DFT results

crystal; symmetry; method; remark; total spin moment [μB per formula unit]
Al3 Cd2 Cr1 O8; #166; GGA-PBEsol; another spin order may be lower; 3.00